formula  space group  theory  400–700 nm absorption cross section per volume of a sphere in water in the small-particle limit [μm²/μm³]  700–1350 nm absorption cross section per volume of a sphere in water in the small-particle limit [μm²/μm³]
Ge2 Ir1 Rh1  Pmn2₁  r2SCAN  12  5.9
Cu5AuZn4  P4/mmm  r2SCAN  28  1.0
Cr1 Ta12  R-3m  r2SCAN  11  3.1
Ge4 Ni1 Rh3  Pm  r2SCAN  12  3.8
Ag1 Ga3 Sr1  Cmcm  r2SCAN  17  5.1
Ru3 W1  Pm-3m  r2SCAN  7.4  2.6
Ag1 Bi1 Se4 Sn1  Imma  r2SCAN+rVV10  4.3  2.6